Simulation summary

Crystal	Space group	Case	Functional	Remark	Result
tetragonal O2Zr	-	N_i diffusion, q=+3	DFT-HSE06	The lowest form's or the saddle's largest moves, in the smaller cell and then in HSE06, add up to over 0.8 Å, so HSE06's value is less sure; In earlier runs, with structures that HSE06 relaxed itself, its barrier was 1.01 eV, so r2SCAN's may not suit this or the later methods; this method missed its lab check	Em (3D) 1.16 eV
bixbyite O3Sc2	-	Ni_i diffusion, q=+2, unpaired electrons: 2	DFT-r2SCAN	this method missed its lab check	Em (3D) 1.83 eV
SiC	-	He migration by the interstitial mechanism, 3C, charge 0	RPA+ on HSE06's orbitals	this method missed its lab check	Em (3D) 1.57 eV
NaCd4P3	R-3m	P migration by the interstitial mechanism, path: the easiest	r2SCAN on a learned potential's paths	-	diffusion barrier 1.05 eV